PBEsol+DMFT predicts that a (110)-oriented surface of tetragonal Ti2NbCN2 [I4mm] (t_film = 4.3 Å) has a Sommerfeld coefficient γ of 5.556 mJ/(mol K²). PBEsol+DMFT predicts that orthorhombic RhInSn [Ima2] has a Sommerfeld coefficient γ of 3.342 mJ/(mol K²). PBEsol+DMFT gives hexagonal V2CSb [P63/mmc] (+4.5% (0001) biaxial strain, out-of-plane dimension fixed) a Sommerfeld coefficient γ of 11.948 mJ/(mol K²). PBEsol+DMFT predicts that a (100)-oriented surface of tetragonal ScNi2P2 [I4/mmm] (t_film = 3.7 Å) has a Sommerfeld coefficient γ of 6.870 mJ/(mol K²).